Computed values

r2SCAN predicts that LaPd$_3$Ge in Cmcm has an E above hull of 24 meV per atom, a cohesive energy of 4.84 eV/atom, a total DOS at the Fermi energy of 0.54 per eV per atom, a band value of the electronic specific heat coefficient of 6.40 mJ/(mol K²) and a volumetric mass density of 9.14 g/cm3.
r2SCAN+rVV10 predicts that Y4Sb2AsTe in P2/m has an E above hull of 35 meV per atom, a cohesive energy of 5.14 eV/atom, a total DOS at the Fermi energy of 0.23 per eV per atom, a band value of the electronic specific heat coefficient of 4.32 mJ/(mol K²), a volumetric mass density of 5.93 g/cm3 and a formation energy per atom including spin-orbit coupling of -1.568 eV/atom.
r2SCAN+rVV10 predicts that amorphous Ge$_{36}$Sb$_{32}$Te$_{32}$ (remark: a learned potential made the glass) has a vibrational contribution to the entropy at 300 K of 5.40 k_B per atom and a zero-point vibrational energy (ZPVE) of 21.7 meV per atom.
r2SCAN predicts that La$_2$Rh$_6$As$_3$ in P$\bar{6}$2m has an E above hull of 70 meV per atom, a cohesive energy of 5.28 eV/atom, a total DOS at the Fermi energy of 0.62 per eV per atom, a band value of the electronic specific heat coefficient of 16.2 mJ/(mol K²) and a volumetric mass density of 9.34 g/cm3.
r2SCAN predicts that La3RhSi2 in Pnma has an E above hull of 0.0 meV per atom, a cohesive energy of 5.28 eV/atom, a total DOS at the Fermi energy of 0.22 per eV per atom, a band value of the electronic specific heat coefficient of 3.12 mJ/(mol K²) and a volumetric mass density of 6.09 g/cm3.
r2SCAN gives LaMgSn$_6$ in P4/mmm an E above hull of 71 meV per atom, a cohesive energy of 3.41 eV/atom, a total DOS at the Fermi energy of 0.47 per eV per atom, a band value of the electronic specific heat coefficient of 8.80 mJ/(mol K²), a volumetric mass density of 6.85 g/cm3 and a formation energy per atom including spin-orbit coupling of -0.257 eV/atom.
r2SCAN predicts that MoSnSb in Fddd has an E above hull of 127 meV per atom, a cohesive energy of 3.70 eV/atom, a total DOS at the Fermi energy of 0.73 per eV per atom, a band value of the electronic specific heat coefficient of 5.16 mJ/(mol K²), a volumetric mass density of 8.80 g/cm3 and a formation energy per atom including spin-orbit coupling of 0.118 eV/atom.
r2SCAN+U gives LiVO$_2$ in C2/m a C$_v$(50 K) of 4.0 J/(mol K), a C$_v$(100 K) of 21.6 J/(mol K), a C$_v$(200 K) of 57.2 J/(mol K), a C$_v$(298 K) of 75.6 J/(mol K), a C$_v$(600 K) of 92.8 J/(mol K) and a C$_v$(1000 K) of 97.2 J/(mol K).
r2SCAN, harmonic, at constant volume predicts that TiVB3 in Cmcm has a harmonic vibrational heat capacity at 298 K calculated with r2SCAN of 76.0 J/(mol K).
PET-MAD, harmonic, on a structure that the potential relaxed and DFT didn't predicts that Ge$_2$TeS$_6$ in C2 has an upper edge divided by lower edge of the lowest-frequency gap in the phonon spectrum computed with a machine-learning force field (1 without a gap) of 1.03, a MLIP zero-point energy E$_{ZPE}$ of 39.3 meV per atom and a vibrational entropy at 298 K from a machine-learning potential of 296.1 J/(mol K).
r2SCAN gives Mo$_3$CoB$_3$ in Cmcm an E above hull of 0.0 meV per atom, a cohesive energy of 6.23 eV/atom, a total DOS at the Fermi energy of 0.46 per eV per atom, a band value of the electronic specific heat coefficient of 7.56 mJ/(mol K²) and a volumetric mass density of 8.84 g/cm3.
r2SCAN gives Ca6Pd5Pt in Cmmm an E above hull of 14 meV per atom, a cohesive energy of 3.94 eV/atom, a total DOS at the Fermi energy of 0.33 per eV per atom, a band value of the electronic specific heat coefficient of 9.4 mJ/(mol K²), a volumetric mass density of 6.26 g/cm3 and a formation energy per atom including spin-orbit coupling of -0.696 eV/atom.
PET-OMat, harmonic, at constant volume, on a structure that the potential relaxed and DFT didn't gives Ca2RuO5 in C2 a constant-volume heat capacity C$_V$ at 298 K (MLIP, harmonic approximation) of 162.4 J/(mol K).
r2SCAN gives ZrMnP in Pnma an isobaric heat capacity at 300 K of 68.7 J/(mol K), a heat capacity per unit mass at 300 K of 0.387 J/(g K) and a molar electronic heat capacity C$_e$ of 0.6 J/(mol K).
r2SCAN predicts that NbPd$_8$Al$_2$ in C2/m has an E above hull of 46 meV per atom, a cohesive energy of 4.80 eV/atom, a total DOS at the Fermi energy of 0.47 per eV per atom, a band value of the electronic specific heat coefficient of 12.1 mJ/(mol K²) and a volumetric mass density of 10.15 g/cm3.
r2SCAN predicts that Y$_2$MgZr in P4/mmm has an E above hull of 65 meV per atom, a cohesive energy of 3.90 eV/atom, a total DOS at the Fermi energy of 0.62 per eV per atom, a band value of the electronic specific heat coefficient of 5.84 mJ/(mol K²) and a volumetric mass density of 4.34 g/cm3.
r2SCAN predicts that Ni2RuS4 in Imma has an E above hull of 96 meV per atom, a cohesive energy of 4.40 eV/atom, a total DOS at the Fermi energy of 0.53 per eV per atom, a band value of the electronic specific heat coefficient of 8.75 mJ/(mol K²) and a volumetric mass density of 5.32 g/cm3.
r2SCAN predicts that PtNiSi4 in R-3m has a lowest optical phonon frequency at Γ (imaginary shown as negative) of 75.78 cm⁻¹, a directionally averaged linear coefficient of thermal expansion (CTE) at 300 K of 8.578 10⁻⁶/K, a Grüneisen constant γ at 300 K of 1.656, an isobaric heat capacity at 300 K of 134.16 J/(mol K) and a S_298.15 of 155.28 J/(mol K).
r2SCAN predicts that Co$_{77}$B$_{12}$Fe$_{11}$ glass (remark: a learned potential made the glass) has a vibrational contribution to the entropy at 300 K of 3.25 k_B per atom and a zero-point vibrational energy (ZPVE) of 43.5 meV per atom.
r2SCAN+U gives MnInCr$_2$O$_6$ in P1 a vib. entropy (50 K) of 6 J/(mol K), a vib. entropy (100 K) of 29 J/(mol K), a vib. entropy (200 K) of 97 J/(mol K), a vib. entropy (298 K) of 163 J/(mol K), a vib. entropy (600 K) of 311 J/(mol K) and a vib. entropy (1000 K) of 432 J/(mol K).
PET-OMat, harmonic, at constant volume, on a structure that the potential relaxed and DFT didn't gives Ti2AuGa in Cmcm a constant-volume heat capacity C$_V$ at 298 K (MLIP, harmonic approximation) of 94.8 J/(mol K).
r2SCAN predicts that Zr$_5$Cu$_4$Zn in P4/mmm has an E above hull of 44 meV per atom, a cohesive energy of 4.70 eV/atom, a total DOS at the Fermi energy of 0.60 per eV per atom, a band value of the electronic specific heat coefficient of 14.1 mJ/(mol K²) and a volumetric mass density of 7.34 g/cm3.
r2SCAN gives TiNb$_{14}$Al in P4/mmm an E above hull of 39 meV per atom, a cohesive energy of 6.18 eV/atom, a total DOS at the Fermi energy of 1.29 per eV per atom, a band value of the electronic specific heat coefficient of 48.6 mJ/(mol K²) and a volumetric mass density of 8.00 g/cm3.
r2SCAN predicts that Sc$_7$Fe$_2$Te$_2$ in Imm2 has an E above hull of 61 meV per atom, a cohesive energy of 4.32 eV/atom, a total DOS at the Fermi energy of 0.42 per eV per atom, a band value of the electronic specific heat coefficient of 11.0 mJ/(mol K²), a volumetric mass density of 4.70 g/cm3 and a formation energy per atom including spin-orbit coupling of -0.492 eV/atom.